Formula & Space group & Functional & Result \\
\hline
cubic Li3SrScTe4 & P-43m & SevenNet-0+D3(BJ) (machine-learned potential) & volume of the unit cell 295.2 Å³; number of atoms in the cell 9; volume per atom 32.80 Å³ \\
tetragonal Ti5CrGa2 & P-4m2 & DFT-r2SCAN & volume of the unit cell (8 atoms) 126.9 Å³ \\
tetragonal Cs2HgPdCl6 & I4/mmm & r2SCAN+rVV10 & unit cell volume (Z = 2) 578.0 Å³ \\
GaAlN2 & R-3m & DFT (LDA) & cell volume (hexagonal axes) 103.0 Å³; number of atoms in the cell 12 \\
orthorhombic perovskite MgTiO3 & - & DFT-PBEsol & cell volume V (Z = 4) 196.0 Å³ \\
monoclinic Be4HfZr & C2/m & DFT-r2SCAN & unit cell volume (12 atoms) 160.2 Å³ \\
CsBiF6 & R-3 & DFT-r2SCAN & volume of the unit cell (hexagonal axes) 451.4 Å³; number of atoms in the cell 24 \\
beta-GaN & - & PBE+D3(BJ) & cell volume V (Z = 4) 95.64 Å³ \\
CuAuO2 & R-3m & DFT-PBEsol & volume of the conventional unit cell (hexagonal axes) 168.2 Å³; number of atoms in the cell 12; volume per atom 14.02 Å³ \\
rhombohedral Au3NbSeTe3 & R3m & PET-OMAD-S (machine-learned potential) & cell volume (hexagonal axes, 24 atoms) 707.7 Å³ \\
tetragonal SrS3 & P-421m & DFT (LDA) & unit cell volume (8 atoms) 164.2 Å³ \\
orthorhombic KSrI3 & Cmcm & DFT-PBEsol & conventional cell volume 843.8 Å³; number of formula units Z 4 \\
orthorhombic Zn2Pd2W3MoS16 & Cmm2 & r2SCAN+rVV10 & conventional cell volume (48 atoms) 1233 Å³ \\
zinc-blende ZnS & - & PET-MAD-S 1.6 (machine-learned potential) & volume of the conventional unit cell (8 atoms) 156.6 Å³ \\
hexagonal CsBrF6 & P63mc & DFT-PBE & unit-cell volume (16 atoms) 602.2 Å³; volume per atom 37.64 Å³ \\
tetragonal Ge3C & P-4m2 & GFN1-xTB (tight binding) & unit cell volume (8 atoms) 144.4 Å³ \\
monoclinic CrMo2C2 & C2/m & DFT-PBEsol & unit cell volume 106.7 Å³; number of atoms in the cell 10 \\
orthorhombic IrP2O5 & Cmcm & r2SCAN+rVV10 & cell volume (Z = 4) 399.0 Å³; volume per atom 12.47 Å³ \\
hexagonal ThAl2 & P6/mmm & r2SCAN+rVV10 & cell volume V (3 atoms) 69.81 Å³; volume per atom 23.27 Å³ \\
cubic MgNbFe4 & F-43m & DFT-r2SCAN & unit cell volume 324.0 Å³; number of formula units Z 4; volume per atom 13.50 Å³ \\
cubic MgRhCuGa & F-43m & DFT-PBEsol & unit-cell volume 220.2 Å³; number of atoms in the cell 16 \\
wurtzite AlN & P63mc & DFT-PBEsol & unit cell volume (Z = 2) 41.84 Å³; volume per atom 10.46 Å³ \\
La3Cu4 & Immm & DFT-r2SCAN & unit cell volume (14 atoms) 325.4 Å³ \\
tetragonal MgCdZn2S4 & I-42m & DFT-r2SCAN & volume of the conventional unit cell (16 atoms) 346.9 Å³ \\